DFT results

- MgYSe$_{2}$ (R3m, rhombohedral): DFT-r2SCAN electrons per atom (filled shells, Y 4d) 2.1, electrons per atom (filled shells, Se 4p) 5.0, band centre from the Fermi level (filled shells, Se 4p) -4.60 eV
- VCr$_{3}$Na$_{3}$O$_{8}$ (C2, monoclinic): r2SCAN+U largest spin moment within a sphere 2.44 μB
- VInO$_{4}$ (Pnc2, orthorhombic): DFT-r2SCAN elastic constant (C11) 290 GPa, elastic constant (C12) 152 GPa, elastic constant (C13) 99.5 GPa, elastic constant (C22) 221 GPa, elastic constant (C23) 101 GPa, elastic constant (C33) 160 GPa
- PbGeP$_{2}$O$_{8}$ (C2/m, monoclinic): DFT-r2SCAN field gradient Vzz (P) -2.93 ×10²¹ V/m², field gradient's asymmetry (P) 0.04